First-principles data

Formula	Space group	System	Theory	Remark	Result
Al<sub>7</sub>InN<sub>8</sub>	P3m1, No. 156	-	DFT-r2SCAN	-	min. optical phonon freq. at Γ (imag. as negative) 67.15 1/cm; mean κ<sub>lat</sub> (T = 300 K) 114.3 W/(m K); lattice thermal conductivity κ<sub>⊥</sub> (normal to c) at room temperature 155.2 W/(m K); κ<sub>L</sub> along the c axis at room temperature 32.59 W/(m K); orientation-averaged phonon thermal conductivity at room temperature for isotopically pure material 114.8 W/(m K)
Zn<sub>2</sub>CuP<sub>2</sub>O<sub>8</sub>	P-1, No. 2	-	DFT-PBEsol	-	min. optical phonon freq. at Γ (imag. as negative) 104.3 1/cm
Ac<sub>4</sub>N<sub>2</sub>Se<sub>3</sub>	C2/m, No. 12	-	DFT-HSE06	doubtful: it relaxed to a cell whose proportions differ from the given one's by over 8%	min. optical phonon freq. at Γ (imag. as negative) 57.44 1/cm
rhombohedral MoS<sub>2</sub>	-	strained +1.2% in shear between [1-100] and [0001]	HSE06+D3	-	min. optical phonon freq. at Γ (imag. as negative) 301.0 1/cm
TiSrN<sub>2</sub>	R-3m, No. 166	-	DFT-PBEsol	-	min. optical phonon freq. at Γ (imag. as negative) -141.7 1/cm
SnY<sub>2</sub>CaN	P4/mmm, No. 123	-	PET-MAD-S 1.6 (machine-learned potential)	-	min. optical phonon freq. at Γ (imag. as negative) 122.3 1/cm
FeRuZrSc	F-43m, No. 216	-	PET-OMat-S (machine-learned potential)	-	min. optical phonon freq. at Γ (imag. as negative) 178.3 1/cm
Ni<sub>4</sub>Pt	I4/m, No. 87	uniaxial strain ∥ [110]: -4.5%	MEAM (force field)	-	min. optical phonon freq. at Γ (imag. as negative) 155.1 1/cm
HgZn<sub>2</sub>AsI<sub>3</sub>	Pm, No. 6	(010)-plane biaxial strain: +2.4%	PET-OMAD-S (machine-learned potential)	-	min. optical phonon freq. at Γ (imag. as negative) 23.87 1/cm
antiperovskite InLa<sub>3</sub>O	Pm-3m, No. 221	uniaxial strain ∥ [110]: +0.75%	DFT-HSE06	-	min. optical phonon freq. at Γ (imag. as negative) 85.06 1/cm
AlAsSiSe	P3m1, No. 156	uniaxial strain ∥ [11-20]: -1%	r2SCAN+D3(BJ)	-	min. optical phonon freq. at Γ (imag. as negative) 69.20 1/cm
wurtzite CdSe	P6<sub>3</sub>mc, No. 186	uniaxial strain ∥ [11-20]: -0.75%	DFT-r2SCAN	-	min. optical phonon freq. at Γ (imag. as negative) 33.57 1/cm
Ta2Co3Au2	R-3m	-	EAM (force field)	-	min. optical phonon freq. at Γ (imag. as negative) 51.64 1/cm
Bi5SbWO12	P1	+4.5% biaxial strain in the (010) plane, other dimensions held	DFT-PBEsol	-	min. optical phonon freq. at Γ (imag. as negative) 48.64 1/cm; mean electronic dielectric constant ε<sub>∞</sub> 6.208; n<sub>avg</sub> (long-wavelength limit, mean over directions) 2.492
ZrLiNaF<sub>6</sub>	P312, No. 149	-	PET-OMat-S (machine-learned potential)	-	min. optical phonon freq. at Γ (imag. as negative) 113.5 1/cm
γ-Ni<sub>2</sub>SiO<sub>4</sub>	-	(110)-plane biaxial strain: -0.8%	rigid-ion Morse (force field)	-	min. optical phonon freq. at Γ (imag. as negative) 162.0 1/cm